When an isolated sheet of 1T-SnSSe (3 layers) is calculated with DFT (LDA), the cleaving energy is 0.2 J/m^2.